orthorhombic Ba5In4Sb6 [Pmmn] by r2SCAN+rVV10 → unit cell volume (60 atoms) 2199 Å³, volume per atom 36.65 Å³